Computed values

- Mn3Sn (Fm-3m), double counting: fixed, bands: r2scan, kelvin: 600: r2SCAN+DMFT at 600 K with a fixed double counting magnetic-ion contribution to the states at the poorer edge of the DMFT gap (0 if there is no gap or a wide band sets it) 0.00 %, average long-lived magnetic moment of the Mn atoms from DMFT 3.31 μB